Ta3W5 in I-4m2, tetragonal | PET-OMAD-S (machine-learned potential) | compression modulus: 249 GPa
sulvanite Cu3NbSe4, neutral V_Se defect, selenium chemical potential at its upper limit | DFT (r2SCAN) | energy of formation: 4.0 eV
Cd3(BO3)2 in Pnnm, orthorhombic, (010) slab, O termination above B, 2 O and 3 Cd | DFT (r2SCAN) | E − E_VBM of occupied surface states: 1.55 eV | depth of empty surface states below the conduction band minimum: 0.16 eV | directionally averaged tensile surface stress: -0.3 N/m
MnPd6Cu in Fm-3m | DFT (r2SCAN) | Mn 3d orbital occupancy per atom: 5.4 | occupied Mn 3d band center relative to the Fermi level: -3.10 eV | Pd 4d orbital occupancy per atom: 9.4 | occupied Pd 4d band center relative to the Fermi level: -2.67 eV | Cu 3d orbital occupancy per atom: 9.7 | occupied Cu 3d band center relative to the Fermi level: -2.17 eV
tetragonal CsO2 in I4/mmm, -1.2% biaxial strain in the (001) plane | WC | computed band gap: 0.0 eV
RuAl in contact with Si(110) | DFT (r2SCAN) | interface energy per unit area: 0.02 J/m^2
Ca2TiO4 in P4_122, tetragonal | SevenNet-l3i5 (machine-learned potential) (remark: without LO-TO splitting) | maximum zone-center phonon frequency (no LO-TO splitting): 644 cm-1
PdF2-type MgF2, As_F defect | r2SCAN, against HSE06's band edges | donor level below the CBM: 3.91 eV | acceptor level position above E_v: 6.58 eV | deepest defect transition level, from the nearer of the VBM and CBM: 4.57 eV | defect emission peak energy: 1.95 eV | classical barrier for nonradiative carrier capture: 0.33 eV
Zr2Te3SeCl4 in Cm, monoclinic, strained +4.5% in shear between [100] and [010] | PET-MAD-S 1.6 (machine-learned potential) | min. optical phonon freq. at Γ (imag. as negative): 42.41 cm-1
Nb6C3N in R3, rhombohedral | MACE-MPA-0 (machine-learned potential) | polycrystalline shear modulus in the Voigt-Reuss-Hill approximation: 109.0 GPa | E_VRH: 288.0 GPa | C11: 400.7 GPa | C12: 187.8 GPa | C13: 204.9 GPa | C33: 412.9 GPa
chalcopyrite CdSiAs2 in I-42d | DFT (r2SCAN) | highest longitudinal piezoelectric constant e: 0.07 C m⁻² | largest longitudinal piezoelectric charge coefficient: 0.6 pC/N | largest piezoelectric shear constant d: 2.9 pC/N | magnitude of the hydrostatic piezoelectric strain constant: 0.0 pC/N | maximum g_33 over all directions: 5.2 mV m/N | max. thickness-mode k²: 0.0 %
Ag2PbMnBr8 in P2/m, monoclinic | r2SCAN+U+rVV10 | Fermi-level density of states: 0.58 per eV per atom
cubic GaP(110) grown on monoclinic Bi2In4S9(100) | r2SCAN+rVV10 | work of separation: 0.66 J/m^2 | shortest distance across the interface: 2.30 Å | interface dipole: 0.36 eV
SrGdCrO4 in I4mm, tetragonal | r2SCAN+U | hole eff. mass (ab plane): 2.3 m₀
Co2Ni3 in R-3m, rhombohedral, (10-11) slab, slab thickness = 8.4 Å | r2SCAN+rVV10 (remark: doubtful: it includes the strain energy of another functional's geometry) | surface energy: 2.9 J/m^2
KNiPO4 in R-3, rhombohedral | r2SCAN+U | net magnetic moment μ: 0.0 Bohr magnetons per atom
CuSeO4 in C2/c | r2SCAN+U | Curie transition temperature: 13 K | MFA critical temperature T_c: 17 K | Curie–Weiss temperature: 17 K | magnon band width: 15 meV | magnon stiffness: 32 meV Å² | A_ex: 0.15 pJ/m
orthorhombic GeSe | optB86b-vdW | interlayer slip barrier per unit area: 11.27 meV Å⁻² | energy barrier for interlayer sliding at the more resistant gap if two exist: 11.27 meV Å⁻²
Ca2ScNbO6 in P2_1/c, monoclinic, hole transport | HSE06 + spin-orbit coupling | Seebeck coefficient S at T = 300 K and doping concentration 1e+18 cm⁻³: 733 uV/K | Seebeck coefficient S at T = 300 K and doping concentration 1e+19 cm⁻³: 536 uV/K | Seebeck coefficient S at T = 300 K and doping concentration 1e+20 cm⁻³: 344 uV/K | Seebeck coefficient S at T = 300 K and doping concentration 1e+21 cm⁻³: 182 uV/K
Hf2ZrAgN in P4/mmm, tetragonal | DFT (PBEsol) | compression modulus: 168 GPa
FePdSb6 in C2/m, monoclinic, recoil-free γ-ray resonance absorption by iron-57 | DFT (r2SCAN) | Fe isomer shift relative to α-Fe: 0.34 mm/s | electric quadrupole splitting at the iron nucleus: -0.22 mm/s | iron electric field gradient (V_zz): -1.21 ×10²¹ V/m² | asymmetry parameter η of the Fe EFG tensor: 0.76
LaZn4Ga2 in Cmmm | DFT (r2SCAN) | 450 nm reflectance: 63 % | 550 nm reflectance: 61 % | 633 nm reflectance: 63 % | 650 nm reflectance: 62 %
NaAg(CN)2 in C2/c | DFT (r2SCAN) | vibrational Helmholtz free energy at 50 K: 79 meV per atom | vibrational Helmholtz free energy at 100 K: 74 meV per atom | vibrational Helmholtz free energy at 200 K: 57 meV per atom | vibrational Helmholtz free energy at 298 K: 30 meV per atom | vibrational Helmholtz free energy at 600 K: -88 meV per atom | vibrational Helmholtz free energy at 1000 K: -297 meV per atom
Mn2IrPt in Cmmm, (010) surface | DFT (r2SCAN) | work function: 3.9 eV
Sc3Al in P6_3/mmc, hexagonal | DFT (r2SCAN) | elastic modulus c11: 127 GPa | elastic modulus c12: 41.4 GPa | elastic modulus c13: 32.9 GPa | elastic modulus c33: 139 GPa | elastic modulus c44: 47.0 GPa
ordered Sr0.5Ca0.5IrSi in P4mm, tetragonal | DFT (r2SCAN) | Sr 4d partial density of states at the Fermi level per eV per Sr atom: 0.71 | Ca 3d partial density of states at the Fermi level per eV per Ca atom: 0.51 | Ir 5d partial density of states at the Fermi level per eV per Ir atom: 0.27 | Si 3p partial density of states at the Fermi level per eV per Si atom: 0.28
AsSe2S3F in P1, triclinic | HSE06+D3(BJ) (remark: doubtful: it relaxed to a cell whose proportions differ from the given one's by over 8%) | atomic volume: 24 Å³/atom
HoMnB4 in Pbam, orthorhombic | DFT (r2SCAN) | mean Bader basin volume V_Bader of Ho: 12.9 Å³ | mean Bader basin volume V_Bader of Mn: 9.5 Å³ | mean Bader basin volume V_Bader of B: 8.7 Å³
Ca2Ni3IrGe4 in P-4m2, tetragonal | DFT (r2SCAN) | Ni 3d orbital occupancy per atom: 8.9 | occupied Ni 3d band center relative to the Fermi level: -2.13 eV | Ir 5d orbital occupancy per atom: 8.2 | occupied Ir 5d band center relative to the Fermi level: -3.28 eV | Ge 4s orbital occupancy per atom: 1.5 | occupied Ge 4s band center relative to the Fermi level: -9.14 eV
RbZn(HSeO3)2Cl in P2/c, monoclinic, V_Cl defect | DD-RSH-CAM | charge-state transition level (1+/0) referenced to the VBM: 5.87 eV | charge-state transition level (1+/0) under the CBM: 2.18 eV | charge-state transition level (0/1-) referenced to the VBM: 6.00 eV | charge-state transition level (0/1-) under the CBM: 2.04 eV
Ca4PtAu in C2/c | DFT (r2SCAN) | width of the hyperbolic frequency range: 0.00 eV | absorptive part ε_2 of the interband dielectric function averaged from 800 to 2500 nm: 36
V3PtC in Pm-3m, cubic | DFT (r2SCAN) | V 3d orbital occupancy per atom: 3.8 | occupied V 3d band center relative to the Fermi level: -2.24 eV | Pt 5d orbital occupancy per atom: 8.9 | occupied Pt 5d band center relative to the Fermi level: -3.74 eV | C 2p orbital occupancy per atom: 3.4 | occupied C 2p band center relative to the Fermi level: -4.45 eV